Ni3PtSe8 in R-3m / hybrid DFT (HSE06) / computed band gap with spin-orbit coupling: 0.00 eV
H4PtYb in Cmcm / hybrid DFT (HSE06) / computed band gap with spin-orbit coupling: 0.00 eV
Bi3LaZr in Pbcm / r²SCAN+rVV10 / computed band gap with spin-orbit coupling: 0.00 eV
HgO2Pu2 in I4/mmm / DFT (r2SCAN) / computed band gap with spin-orbit coupling: 0.00 eV